DFT results

Y6Ni2Te (space group Immm) by r²SCAN → formation energy relative to the convex hull 99 meV atom⁻¹, atomisation energy per atom 4.47 eV atom⁻¹, electronic DOS g(EF) 0.78 per eV per atom, bare Sommerfeld coefficient 16.65 mJ/(mol K²), ρ 5.48 g cm⁻³, formation energy per atom including spin-orbit coupling -0.439 eV atom⁻¹